Simulation summary

Task: estimate the HSE06+D3 result for AsS₂ in C2/m.
Answer: mean distance from the As site to its 5 nearest neighbours 2.514 Å